[r2SCAN meta-GGA] La2Zn3In5 [Ibam]: energy above hull = 27 meV/atom, cohesive energy = 2.91 eV/atom, states at Fermi level = 0.27 per eV per atom, unenhanced Sommerfeld coefficient = 6.4 mJ/(mol K²), density = 7.31 g/cm³
[r2SCAN meta-GGA] BaPd4Si4 [I4/m]: energy above hull = 0.0 meV/atom, cohesive energy = 4.78 eV/atom, states at Fermi level = 0.17 per eV per atom, unenhanced Sommerfeld coefficient = 3.51 mJ/(mol K²), density = 6.81 g/cm³
[r2SCAN meta-GGA] La3Au3In8 [C2/m]: energy above hull = 46 meV/atom, cohesive energy = 3.55 eV/atom, states at Fermi level = 0.40 per eV per atom, unenhanced Sommerfeld coefficient = 13.2 mJ/(mol K²), density = 9.15 g/cm³, formation energy with spin-orbit coupling = -0.618 eV/atom
[r2SCAN meta-GGA] Ti5Ta5P6 [Amm2]: energy above hull = 81 meV/atom, cohesive energy = 6.20 eV/atom, states at Fermi level = 0.58 per eV per atom, unenhanced Sommerfeld coefficient = 21.9 mJ/(mol K²), density = 9.50 g/cm³, formation energy with spin-orbit coupling = -0.986 eV/atom
[r2SCAN meta-GGA] PrZn2Al2 [I4/mmm]: energy above hull = 0.0 meV/atom, states at Fermi level = 0.27 per eV per atom, unenhanced Sommerfeld coefficient = 3.20 mJ/(mol K²), density = 5.63 g/cm³
[r2SCAN meta-GGA] Cu14AuGe [Amm2]: energy above hull = 38 meV/atom, cohesive energy = 3.84 eV/atom, states at Fermi level = 0.33 per eV per atom, unenhanced Sommerfeld coefficient = 12.5 mJ/(mol K²), density = 9.91 g/cm³, formation energy with spin-orbit coupling = 0.024 eV/atom
[r2SCAN+rVV10] BaFeP [P4/nmm]: energy above hull = 130 meV/atom, cohesive energy = 4.31 eV/atom, states at Fermi level = 0.59 per eV per atom, unenhanced Sommerfeld coefficient = 4.20 mJ/(mol K²), density = 4.84 g/cm³
[r2SCAN meta-GGA] Ag4Al7 [C2/m]: energy above hull = 17 meV/atom, cohesive energy = 3.34 eV/atom, states at Fermi level = 0.30 per eV per atom, unenhanced Sommerfeld coefficient = 7.8 mJ/(mol K²), density = 5.74 g/cm³